First-principles data

Calculations on orthorhombic Li$_3$NpSe$_4$ in Fmmm with PBEsol+SOC (remark: another spin order may be lower) yield a net magnetic moment of 1.71 μB per formula unit.